Within r²SCAN, Ac4PdO7 (C2/m) (remark: has imaginary modes) is found to have a maximum imaginary frequency in the phonon spectrum (given as negative) of -126 cm^-1, a maximum phonon frequency of 595 cm^-1 and a frequency of the uppermost LO branch as q → 0 of 572 cm^-1.
inverse spinel Mg2TiO4 (Imma) was studied in r²SCAN (remark: has imaginary modes), where its maximum imaginary frequency in the phonon spectrum (given as negative) equals -37 cm^-1, its maximum phonon frequency equals 802 cm^-1 and its frequency of the uppermost LO branch as q → 0 equals 802 cm^-1.